Compound & Symmetry & Method & Cell volume (40 atoms) [Å³] & Volume per atom [Å³] \\
\hline
Cs2NaCrCl6 & Fm-3m & r²SCAN+rVV10 & 1063 & 26.57 \\